- SbAsTe3 in R3m, temperature: 600, bands: hse06, carriers: holes, doping: 19: AMSET without the carriers' screening of phonons (r2SCAN's bands fitted to HSE06's, with spin-orbit coupling) polar optical phonon scattering rate of holes in the pure crystal at 600 K 42.0 per ps, Seebeck coefficient calculated with AMSET at 600 K and a hole concentration of 10¹⁹ cm⁻³ 222 μV/K